DFT results

triclinic C10H10ClNO3 (P-1, No. 2)
functional: DFT-HSE06
calculated minimum vertical gap between the valence and conduction bands: 3.19 eV
calculated band gap in the presence of spin-orbit coupling: 3.17 eV

orthorhombic Ni2RhSc3Ge3 (Amm2, No. 38)
functional: DFT-r2SCAN
volume per atom: 16 Å^3/atom

monoclinic PtRb2I4Cl2 (C2/m, No. 12)
functional: r2SCAN+rVV10
energy above the convex hull: 17 meV/atom
atomisation energy per atom: 2.91 eV/atom
density ρ: 5.00 g/cm³
heat of formation with spin-orbit effects included: -1.099 eV/atom

tetragonal In2CaSb (I-4m2, No. 119)
functional: r2SCAN+rVV10
reflectance at 450 nm: 67 %
reflectance at 550 nm: 69 %
reflectance at 633 nm: 70 %
reflectance at 650 nm: 68 %

tetragonal RuHfZr (I4mm, No. 107)
functional: PET-OMat-S (machine-learned potential)
softest optical mode frequency at q = 0 (negative if unstable): 128.5 cm⁻¹

monoclinic NaSr4YB4O12 (P2/m, No. 10)
functional: an estimate of Ce³⁺'s light (r2SCAN+U ΔSCF and a learned potential's force constants, scaled to measurement)
estimated Ce³⁺ 5d–4f photoluminescence (PL) energy: 2.27 eV

hexagonal AgBaAs (P6_3/mmc, No. 194)
functional: r2SCAN+rVV10
average Bader charge of Ba: 1.34 e
average Bader charge of Ag: -0.20 e
average Bader charge of As: -1.13 e

orthorhombic ZnBaCl4 (Pbcn, No. 60)
functional: r2SCAN+rVV10
elastic constant C11: 46.5 GPa
elastic constant C12: 26.4 GPa
elastic constant C13: 23.5 GPa
elastic constant C22: 51.5 GPa
elastic constant C23: 19.3 GPa
elastic constant C33: 33.1 GPa

tetragonal ordered Cd0.4Hg0.4Zn0.2Se (100) surface (I-4m2, No. 119), 8.5 Å thick film
functional: DFT-HSE06
calculated E_g: 1.6 eV

orthorhombic KNOF2 (Pnma, No. 62)
functional: DFT-r2SCAN
formation energy per atom: -1.5 eV/atom

monoclinic SnIn2Mg2 (C2/c, No. 15)
functional: DFT-r2SCAN
absolute value of the nuclear quadrupole coupling constant of indium: 102 MHz
max. NQR freq. (In): 16.3 MHz
zz component of the Sn electric-field-gradient tensor in its principal axis system: 9.70 ×10²¹ V/m²
asymmetry parameter of the electric field gradient at Sn: 0.05

LaScCu2O4 (P-3m1)
functional: DFT-r2SCAN
calculated E_g: 2.5 eV